compound; space group; functional; remark; result
AgCu6In; P-6m2; HSE06; -; "volume of the unit cell (8 atoms) 111.1 Å³; volume per atom 13.88 Å³"
Sr2SnTiO6; Fm-3m; MACE-MPA-0 (machine-learned potential); -; "volume of the unit cell 519.9 Å³; number of formula units Z 4"
VRe; Pm-3m; BEEF-vdW; -; "volume of the unit cell (2 atoms) 28.00 Å³; volume per atom 14.00 Å³"
Pd2AuAgZn2; P-6m2; SevenNet-l3i5 (machine-learned potential); -; volume of the unit cell (Z = 1) 95.37 Å³
CrB4 (chromium tetraboride); No. 58; r2SCAN; -; volume of the unit cell (Z = 2) 72.90 Å³
SrCaF4; No. 63; MACE-MPA-0 (machine-learned potential); -; "volume of the unit cell (24 atoms) 446.7 Å³; volume per atom 18.61 Å³"
Ti2MoNi; No. 123; EAM (force field); -; "volume of the unit cell (Z = 1) 62.00 Å³; volume per atom 15.50 Å³"
InScN2; No. 115; LDA; -; "volume of the unit cell 57.47 Å³; number of formula units Z 1; volume per atom 14.37 Å³"
Sc2SbS5; No. 2; r2SCAN+rVV10; -; "volume of the unit cell (32 atoms) 758.7 Å³; volume per atom 23.71 Å³"
cubic perovskite lanthanum iron oxide; -; PBE+U; doubtful; "volume of the unit cell 62.52 Å³; number of formula units Z 1"
Zr2RuHg; No. 123; HSE06; -; volume of the unit cell (4 atoms) 77.18 Å³
NbNi2Zn3; No. 123; PET-OMat-S (machine-learned potential); -; "volume of the unit cell 80.55 Å³; number of formula units Z 1"